Simulation summary

hybrid DFT (HSE06) run on CaFeOSe (space group P21) finished: net moment = 0.00 μB/formula unit
DFT-PBE run on ScVRe (space group #74) finished: net moment = 0.00 μB/formula unit
r²SCAN+U run on Li₂CePuF₈ (space group #82) finished: net moment = 6.0 μB/formula unit
r²SCAN+rVV10 run on PbIF (lead fluoride iodide) (space group #62) finished: net moment = 0.00 μB/formula unit